Simulation summary

silver(I) cyanide (space group R3m) by LDA (remark: doubtful: it relaxed to a cell whose proportions differ from the given one's by over 8%) → unit cell volume (hexagonal axes) 136.7 Å³, number of formula units Z 3
PbZrO3 (space group R-3) by HSE06 (remark: doubtful: it relaxed to a cell whose proportions differ from the given one's by over 8%) → unit cell volume (hexagonal axes, 30 atoms) 570.9 Å³, volume per atom 19.03 Å³
MgSc2Pb2 (space group P4/mbm) by r2SCAN → unit cell volume 244.7 Å³, number of formula units Z 2
LuMoN$_{2}$ (space group R$\bar{3}$m) by SCAN+rVV10 → unit cell volume (hexagonal axes) 134.7 Å³, number of formula units Z 3
Hf$_{2}$ZrS$_{3}$Te$_{3}$ (space group P3m1) by r2SCAN+rVV10 → unit cell volume 237.9 Å³, number of formula units Z 1, volume per atom 26.43 Å³
SnAt$_{2}$ (space group P6$_{3}$mc) by r2SCAN+rVV10 → unit cell volume 258.2 Å³, number of atoms in the cell 6
KO$_{4}$I (space group I4$_{1}$/a) by PBEsol → unit cell volume 416.4 Å³, number of formula units Z 4, volume per atom 17.35 Å³
CuMnZr$_{2}$F$_{11}$ (space group C2/m) by PBE+U → unit cell volume (Z = 2) 450.0 Å³, volume per atom 15.00 Å³
AgCuZnSnSe4 (space group I-4) by PBEsol → unit cell volume 385.2 Å³, number of formula units Z 2
YPd$_{3}$Bi$_{3}$ (space group P6$_{3}$mc) by r2SCAN+rVV10 → unit cell volume (14 atoms) 323.3 Å³
Sr3B2N4 (space group P212121) by r2SCAN → unit cell volume (36 atoms) 586.4 Å³
C13H21BrN2O (space group P-1) by r2SCAN+rVV10 → unit cell volume (Z = 2) 673.4 Å³
LaSbS$_{3}$ (space group P2$_{1}$/c) by r2SCAN+rVV10 → unit cell volume 514.0 Å³, number of atoms in the cell 20
Ba$_{3}$Ni$_{4}$As$_{4}$ (space group Pmmm) by r2SCAN → unit cell volume (11 atoms) 236.9 Å³
MgIn$_{2}$S$_{2}$Te$_{2}$ (space group C2) by r2SCAN → unit cell volume (14 atoms) 432.6 Å³
V$_{2}$Cu (space group Fmmm) by PBEsol → unit cell volume (12 atoms) 148.2 Å³